{"compound": "GaCu₂S₃", "space_group": "Imm2", "method": "r2SCAN meta-GGA", "absorption cross section per unit volume of a small sphere in water from 400 to 700 nm [μm²/μm³]": 3.2, "absorption cross section per unit volume of a small sphere in water from 700 to 1350 nm [μm²/μm³]": 25}
{"compound": "Ca2Au3Zn6", "space_group": "P-62m", "method": "r2SCAN meta-GGA", "absorption cross section per unit volume of a small sphere in water from 400 to 700 nm [μm²/μm³]": 17, "absorption cross section per unit volume of a small sphere in water from 700 to 1350 nm [μm²/μm³]": 2.9}
{"compound": "LaPd5As2", "space_group": "Immm", "method": "r2SCAN meta-GGA", "absorption cross section per unit volume of a small sphere in water from 400 to 700 nm [μm²/μm³]": 19, "absorption cross section per unit volume of a small sphere in water from 700 to 1350 nm [μm²/μm³]": 6.9}
{"compound": "MnAl", "space_group": "Pnma", "method": "r2SCAN meta-GGA", "absorption cross section per unit volume of a small sphere in water from 400 to 700 nm [μm²/μm³]": 16, "absorption cross section per unit volume of a small sphere in water from 700 to 1350 nm [μm²/μm³]": 5.9}
{"compound": "TiRuPtCu", "space_group": "Pmmm", "method": "r2SCAN meta-GGA", "absorption cross section per unit volume of a small sphere in water from 400 to 700 nm [μm²/μm³]": 7.4, "absorption cross section per unit volume of a small sphere in water from 700 to 1350 nm [μm²/μm³]": 2.9}
{"compound": "Sc6SiAs2Te3", "space_group": "C2/m", "method": "r2SCAN meta-GGA", "absorption cross section per unit volume of a small sphere in water from 400 to 700 nm [μm²/μm³]": 13, "absorption cross section per unit volume of a small sphere in water from 700 to 1350 nm [μm²/μm³]": 6.1}
{"compound": "ScWCr4", "space_group": "F-43m", "method": "r2SCAN meta-GGA", "absorption cross section per unit volume of a small sphere in water from 400 to 700 nm [μm²/μm³]": 8.1, "absorption cross section per unit volume of a small sphere in water from 700 to 1350 nm [μm²/μm³]": 2.1}
{"compound": "La5Pd6", "space_group": "Cmmm", "method": "r2SCAN meta-GGA", "absorption cross section per unit volume of a small sphere in water from 400 to 700 nm [μm²/μm³]": 17, "absorption cross section per unit volume of a small sphere in water from 700 to 1350 nm [μm²/μm³]": 7.4}
{"compound": "RuMn₅Ta₆", "space_group": "Immm", "method": "r2SCAN meta-GGA", "absorption cross section per unit volume of a small sphere in water from 400 to 700 nm [μm²/μm³]": 6.8, "absorption cross section per unit volume of a small sphere in water from 700 to 1350 nm [μm²/μm³]": 2.3}
{"compound": "Ca2Sn2As3", "space_group": "C2/m", "method": "r²SCAN+rVV10", "absorption cross section per unit volume of a small sphere in water from 400 to 700 nm [μm²/μm³]": 8.5, "absorption cross section per unit volume of a small sphere in water from 700 to 1350 nm [μm²/μm³]": 3.0}
{"compound": "Zn₅Ir₆Ti", "space_group": "Cmmm", "method": "r2SCAN meta-GGA", "absorption cross section per unit volume of a small sphere in water from 400 to 700 nm [μm²/μm³]": 12, "absorption cross section per unit volume of a small sphere in water from 700 to 1350 nm [μm²/μm³]": 7.9}
{"compound": "copper (Cu)", "space_group": "P6/mmm", "method": "r2SCAN meta-GGA", "absorption cross section per unit volume of a small sphere in water from 400 to 700 nm [μm²/μm³]": 22, "absorption cross section per unit volume of a small sphere in water from 700 to 1350 nm [μm²/μm³]": 2.5}